ZrAuInSn (Pmmm) by MS1 -> cell volume V (Z = 1) 81.96 Å³, volume per atom 20.49 Å³
lutetium aluminum garnet (Ia-3d) by r2SCAN -> cell volume V (160 atoms) 1683 Å³
potassium blue bronze (K3Mo10O30) by PBE+U -> conventional cell volume 1299 Å³, number of formula units Z 2
RbBiOTe (R3m) by MACE-MPA-0 (machine-learned potential) -> volume of the conventional unit cell (hexagonal axes) 331.4 Å³, number of formula units Z 3
Ni2NCl (P3m1) by PBEsol -> cell volume 51.09 Å³, number of formula units Z 1
Ba2NiRuGa6 (R-3m) by r2SCAN -> cell volume V (hexagonal axes) 643.5 Å³, number of formula units Z 3
Ga2PAs (Cm) by MACE-MPA-0 (machine-learned potential) -> unit cell volume (24 atoms) 533.1 Å³, volume per atom 22.21 Å³
V3Cr4Si2B10 (Cmmm) by PBE -> cell volume 319.6 Å³, number of atoms in the cell 38